Simulation summary

Q: What does r²SCAN+rVV10 give for Fe2MgSe4 (P222)?
A: The cell volume V (7 atoms) is 180.1 Å³.

Q: What does r²SCAN+rVV10 give for chalcopyrite As2CdSn?
A: The cell volume V is 447.5 Å³ and the number of formula units Z is 4.

Q: What does DFT (r2SCAN) give for CdMgSe4Zn2 (I-42m)?
A: The cell volume V is 400.6 Å³ and the number of atoms in the cell is 16.

Q: What does PET-OMat-S (machine-learned potential) give for CdZn4Te5 (P3m1)?
A: The cell volume V (20 atoms) is 617.5 Å³ and the volume per atom is 30.88 Å³.

Q: What does TM give for AlGa2InP4 (P-4m2)?
A: The cell volume V is 170.9 Å³ and the number of formula units Z is 1.

Q: What does PET-MAD-S 1.6 (machine-learned potential) give for B2Cu2STe3 (C2)?
A: The cell volume V is 313.6 Å³ and the number of formula units Z is 2.

Q: What does vdW-DF-cx give for BeSnSb2 (I-42d)?
A: The cell volume V is 445.0 Å³ and the number of formula units Z is 4.

Task: estimate the DFT (PBEsol) result for AgAlClBr3 (P1).
Answer: cell volume V (6 atoms) 186.3 Å³ and volume per atom 31.05 Å³

Q: What does DFT (r2SCAN) give for CsAgI2 (I4/mcm)?
A: The cell volume V (16 atoms) is 648.0 Å³.

Task: estimate the GAM result for tetragonal BaO2 (I4/mmm).
Answer: cell volume V (Z = 2) 104.6 Å³

Q: What does DFT (r2SCAN) give for InBPAs (Pmm2)?
A: The cell volume V is 76.13 Å³ and the number of formula units Z is 1.

Q: What does SevenNet-0 (machine-learned potential) give for Mg2Cd3Se2Te3 (Imm2)?
A: The cell volume V is 654.7 Å³ and the number of formula units Z is 2.

Q: What does DFT (r2SCAN) give for Ga2Y2Zr (P4/mbm)?
A: The cell volume V is 236.3 Å³ and the number of atoms in the cell is 10.

Q: What does DFT (PBEsol) give for AsCuNi7 (P42/mnm)?
A: The cell volume V (36 atoms) is 387.4 Å³.

Q: What does MACE-MPA-0 (machine-learned potential) give for γ-CuI?
A: The cell volume V is 225.3 Å³ and the number of formula units Z is 4.

Q: What does DFT (r2SCAN) give for half-Heusler DyPdSb?
A: The cell volume V (Z = 4) is 281.6 Å³ and the volume per atom is 23.47 Å³.

Q: What does r²SCAN+rVV10 give for Ba2AlSe3 (R-3c)?
A: The cell volume V (hexagonal axes) is 2318 Å³ and the number of formula units Z is 12.

Task: estimate the DFT (PBEsol) result for Ba2ClN (R-3m).
Answer: cell volume V (hexagonal axes, Z = 3) 323.8 Å³

Task: estimate the DFT (r2SCAN) result for Cu2InLaTe4 (P2/m).
Answer: cell volume V 238.1 Å³ and number of atoms in the cell 8

Q: What does DFT (PBE) give for zinc-blende PbTe?
A: The cell volume V is 394.6 Å³ and the number of atoms in the cell is 8.

Task: estimate the DFT (PBEsol) result for GeIn2S2Te2 (Imm2).
Answer: cell volume V (Z = 2) 353.4 Å³

Task: estimate the DFT (PBE) result for Al2BaHfO6 (Imm2).
Answer: cell volume V 225.7 Å³, number of formula units Z 2 and volume per atom 11.28 Å³

Q: What does DFT (r2SCAN) give for C2Na2O6Sr (R-3)?
A: The cell volume V (hexagonal axes) is 424.1 Å³ and the number of formula units Z is 3.

Q: What does r²SCAN+rVV10 give for ReSTe (P-6m2)?
A: The cell volume V (6 atoms) is 128.2 Å³ and the volume per atom is 21.37 Å³.